TaNbVO6 [No. 102] (magnetic ordering: ferromagnetic) was studied in r2SCAN meta-GGA, where its maximum spin magnetic moment on a single atom equals 2.337 Bohr magnetons.

Within TASK, GdP5 [No. 11] is found to have a maximum spin magnetic moment on a single atom of 6.794 Bohr magnetons.